Computed values

InNaFr2Sb2 (Ibam, No. 72) by r2SCAN+rVV10 -> quadrupole coupling size (Sb) 283 MHz, highest NQR line (Sb) 84.8 MHz
CrAu4 (I4/m) by r2SCAN meta-GGA -> field gradient Vzz (Cr) -0.22 ×10²¹ V/m², field gradient's asymmetry (Cr) 0.00, quadrupole coupling size (Cr) 0.813 MHz, highest NQR line (Cr) 0.406 MHz
Zr4O4TeS3 (Cm) by r2SCAN+D3(BJ) -> energy of mixing from ZrOTe and ZrOS in the P63mc structure 25.89 meV/atom
ZrSc2CaO6 (R-3, No. 148) by r2SCAN meta-GGA -> lowest optical phonon at the zone centre (negative if imaginary) 159.2 cm⁻¹
La2PbI2 (P-3m1, No. 164) by r2SCAN+rVV10 -> electron density of states mass 1.1 m_e, effective density of conduction states at 300 K 2.9e+19 per cm³, distance to the next conduction band 1.26 eV, hole mass 1.6 m_e, hole density of states mass 3.0 m_e, effective density of valence states at 300 K 1.3e+20 per cm³
C4H5LiO2 (C2/c, No. 15), n-type conduction by HSE06+SOC (remark: The electrons are so heavy that they may hop rather than move in bands, which the calculation assumes) -> Seebeck coefficient at 900 K (doping 1e+18 per cm³) -794 μV/K, Seebeck coefficient at 900 K (doping 1e+19 per cm³) -596 μV/K, Seebeck coefficient at 900 K (doping 1e+20 per cm³) -396 μV/K, Seebeck coefficient at 900 K (doping 1e+21 per cm³) -192 μV/K
TcHg2Cl8 (C2/m, No. 12) by r2SCAN+rVV10 -> Neel temperature 26 K, mean field temperature 62 K, Curie Weiss temperature -64 K, magnon bandwidth 11 meV, fastest magnon speed 9.7 km/s, slowest magnon speed 1.5 km/s
InTe3 (Cmcm, No. 63) by rev-vdW-DF2 -> volume 31.4 Å³/atom